Computed values

When MgMnF4 (P21/c) is calculated with r2SCAN+U, the S_vib(50 K) is 7.2 J/(mol K), the S_vib(100 K) is 31.8 J/(mol K), the S_vib(200 K) is 88.2 J/(mol K), the S_vib(298 K) is 135.0 J/(mol K), the S_vib(600 K) is 230.4 J/(mol K) and the S_vib(1000 K) is 304.8 J/(mol K). When Co2VSi2 (I4/mmm) (fixed Co2ZrSi2 cell) is calculated with PBEsol+DMFT, the γ is 32.825 mJ/(mol K²). We ran PBEsol+DMFT on Nb2TaMo (C2/m) and found that its γ is 11.196 mJ/(mol K²). We ran r2SCAN on CrFeRh2 (I-4m2) and found that its convex hull distance ΔE_hull is 75 meV/atom, its E_coh per atom is 4.88 eV atom⁻¹, its electronic density of states at the Fermi level N(E_F) is 0.87 per eV per atom, its band value of the electronic specific heat coefficient is 8.20 mJ/(mol K²) and its ρ is 9.67 g/cm3. We ran r2SCAN on BaAgAl2 (Cmcm) and found that its convex hull distance ΔE_hull is 28 meV/atom, its E_coh per atom is 3.30 eV atom⁻¹, its electronic density of states at the Fermi level N(E_F) is 0.47 per eV per atom, its band value of the electronic specific heat coefficient is 4.44 mJ/(mol K²) and its ρ is 4.76 g/cm3. We ran PBEsol+DMFT on Ca4Co3Ir3Pb2 (R-3m) ((0001) in-plane biaxial strain of +1%) and found that its γ is 201.0 mJ/(mol K²). When SrGaSbO (P63mc) is calculated with r2SCAN, the S_vib(50 K) is 16.8 J/(mol K), the S_vib(100 K) is 48.0 J/(mol K), the S_vib(200 K) is 98.0 J/(mol K), the S_vib(298 K) is 132.4 J/(mol K), the S_vib(600 K) is 198.8 J/(mol K) and the S_vib(1000 K) is 248.8 J/(mol K). We ran r2SCAN on Ti2MnCoPt2Al2 (P-4m2) and found that its convex hull distance ΔE_hull is 28 meV/atom, its E_coh per atom is 5.27 eV atom⁻¹, its electronic density of states at the Fermi level N(E_F) is 0.15 per eV per atom, its band value of the electronic specific heat coefficient is 2.72 mJ/(mol K²), its ρ is 9.84 g/cm3 and its SOC-corrected formation energy is -0.788 eV atom⁻¹.